Simulation summary

r2SCAN+rVV10 gives C14H14I2N2O2Pt in P2_1/c, No. 14 a convex hull distance ΔE_hull of 219 meV per atom, an E_coh of 4.87 eV/atom, a ρ_calc of 2.85 g/cm³ and a SOC-corrected formation energy of -0.150 eV/atom.
r2SCAN+rVV10 predicts that LiTlRuBr6 in P312, No. 149 has a calculated VBM–CBM gap of 0.4 eV.
MACE-MPA-0 (machine-learned potential) predicts that YMn2Zn in R3m, No. 160 has a min. optical phonon freq. at Γ (imag. as negative) of 120.5 cm^-1.
r2SCAN meta-GGA predicts that Ge3Sb4O12 in I-43d, No. 220 has an EFG Vzz (Ge) of -0.36 ×10²¹ V/m², an EFG asymmetry parameter η at the Ge site of 0.00, a Ge quadrupolar coupling magnitude of 1.70 MHz, a highest-frequency Ge NQR line of 0.284 MHz, an EFG Vzz (Sb) of -36.7 ×10²¹ V/m² and an EFG asymmetry parameter η at the Sb site of 0.00.
OFR2 predicts that Ga2B2As3Sb in Cm has a calculated VBM–CBM gap of 0.0 eV.
HSE06 + spin-orbit coupling predicts that the junction between In0.125Ga0.875P and Al0.4375Ga0.5625As0.625P0.375, pseudomorphic on GaP(001) has a conduction band offset (Al0.4375Ga0.5625As0.625P0.375 relative to In0.125Ga0.875P) of -0.182 eV, a valence band offset (In0.125Ga0.875P relative to Al0.4375Ga0.5625As0.625P0.375) of -0.167 eV, a calculated energy gap of In0.125Ga0.875P of 2.11 eV and a calculated energy gap of Al0.4375Ga0.5625As0.625P0.375 of 1.76 eV.
r2SCAN+rVV10 shifted to the HSE06 gap gives Sr3Pb3SnS8 in R-3m, No. 166 an ordinary refractive index at 589 nm of 2.65 and a refractive index at 589 nm for light polarized along c of 2.75.
r2SCAN with independent particles and G0W0's gap predicts that GaO in Pbca (gap: G0W0, wavelength: 589, thickness: 500) has a spread in the absorption edge across light polarizations of 1.37 eV, an abs. coeff. (589 nm) of 0.00 per μm, a theoretical maximum solar cell efficiency for a film 500 nm thick of 0.2 %, an ε∞ (IPA) of 3.72 and an Abbe's number of 26.1.
r2SCAN meta-GGA predicts that Ba2Cu2Al3 in C2/m, No. 12 has an unscreened Drude plasma energy of 3.82 eV, a lowest unscreened intraband plasma energy over electric-field directions of 3.46 eV, a lowest plasmon energy of 10.54 eV, a solar absorptivity of the opaque material of 43 %, a luminous transmittance T_lum for a 10 nm thin film of 25 % and a width of the photon-energy range with hyperbolic dispersion of 0.00 eV.
r2SCAN + spin-orbit coupling gives electrons in LiMnO4·3H2O in P63mc (remark: The electrons are so heavy that they may hop rather than move in bands, which the calculation assumes) a S (900 K, doping 1e+18 cm⁻³) of -902 uV/K, a S (900 K, doping 1e+19 cm⁻³) of -704 uV/K, a S (900 K, doping 1e+20 cm⁻³) of -505 uV/K and a S (900 K, doping 1e+21 cm⁻³) of -305 uV/K.
r2SCAN+rVV10 with HSE06 band edges gives cubic YSe(100)/rhombohedral AgScO2(01-12) (remark: this method failed a lab check: a barrier's change between two metals on one substrate) a barrier height ΦBn of 0.603 eV and a barrier height ΦBp of 2.92 eV.
r2SCAN meta-GGA predicts that Y2TaRu5Si2 in P4/mbm, No. 127 has a shortest Ru–Si bond length of 2.38 angstrom, a shortest Ta–Ru bond length of 2.72 angstrom and a shortest Y–Si bond length of 2.85 angstrom.
r2SCAN meta-GGA gives Ce2Ni7P4 in Pmn2_1, No. 31 an elastic stiffness constant C11 of 250 GPa, an elastic stiffness constant C12 of 103 GPa, an elastic stiffness constant C13 of 106 GPa, an elastic stiffness constant C22 of 240 GPa, an elastic stiffness constant C23 of 101 GPa and an elastic stiffness constant C33 of 241 GPa.
r2SCAN+rVV10 with HSE06 band edges gives Zn vacancy in CdZnSe2 in Cm (site 2a at 0.49 0 0.48) (remark: further charges may be stable) a (0/+2) transition level above the valence band of 0.12 eV, a (0/+2) transition level below the conduction band of 1.73 eV, a (-2/-1) double acceptor level above the valence band of 0.84 eV and a (-2/-1) double acceptor level below the conduction band of 1.00 eV.
r2SCAN with HSE06 band edges gives an Al vacancy (VAl) in ordered In0.75Al0.25P in P-43m, No. 215 (at the defect's most favorable μ limit) (remark: further charges may be stable) a defect formation energy at the valence band maximum (q = -3) of 6.65 eV.
revTPSS gives MgLa2CrO6 in R-3, No. 148 an atomic volume of 12 Å^3/atom.